| crystal | space group | theory | result |
|---|---|---|---|
| As2BaO8Sn | C2/m | r2SCAN | shear elastic modulus 35.9 GPa; E 89.3 GPa; Poisson's ratio (μ) 0.25; theoretical density 4.86 g/cm³; bulk modulus (K) 49.1 GPa; universal elastic anisotropy (AU) 1.1 |
| Ti-Ir-Pd-Ga compound Ti2IrPdGa2 | P-6m2 | r2SCAN | shear elastic modulus 48.0 GPa; E 131 GPa; Poisson's ratio (μ) 0.36; theoretical density 9.87 g/cm³; bulk modulus (K) 146 GPa; universal elastic anisotropy (AU) 1.5 |
| lanthanum nickel arsenide (LaNiAs) | I4_1md | r2SCAN | shear elastic modulus 44.8 GPa; E 117 GPa; Poisson's ratio (μ) 0.31; theoretical density 7.34 g/cm³; bulk modulus (K) 103 GPa; universal elastic anisotropy (AU) 0.10 |
| CaAl2Sb2 | R-3m | r2SCAN+rVV10 | shear elastic modulus 31 GPa; E 78 GPa |
| Sc-Rh-Pt-Zn compound Sc4Rh2PtZn | R-3m | r2SCAN | shear elastic modulus 51.4 GPa; E 136 GPa; Poisson's ratio (μ) 0.33; theoretical density 7.77 g/cm³; bulk modulus (K) 130 GPa; universal elastic anisotropy (AU) 0.04 |
| Ba-Ca-Rh compound Ba2CaRh | Immm | r2SCAN+rVV10 | shear elastic modulus 9.8 GPa; E 24.0 GPa; Poisson's ratio (μ) 0.23; theoretical density 4.16 g/cm³; bulk modulus (K) 13.3 GPa; universal elastic anisotropy (AU) 0.97 |
| AgAu2SiTe4 | I-42m | r2SCAN+rVV10 | shear elastic modulus 11.9 GPa; E 33.5 GPa; Poisson's ratio (μ) 0.41; theoretical density 7.35 g/cm³; bulk modulus (K) 58.9 GPa; universal elastic anisotropy (AU) 1.5 |
| magnesium vanadium nitride (Mg2VN3) | Cmc2_1 | r2SCAN | shear elastic modulus 58.1 GPa; E 153 GPa; Poisson's ratio (μ) 0.31; theoretical density 3.27 g/cm³; bulk modulus (K) 129 GPa; universal elastic anisotropy (AU) 1.2 |
| In2WO4 | C2 | r2SCAN+rVV10 | shear elastic modulus 7 GPa; E 19 GPa |
| orthorhombic BaCu2S2 | - | r2SCAN | shear elastic modulus 35.3 GPa; E 91.3 GPa; Poisson's ratio (μ) 0.29; theoretical density 5.67 g/cm³; bulk modulus (K) 73.1 GPa; universal elastic anisotropy (AU) 0.30 |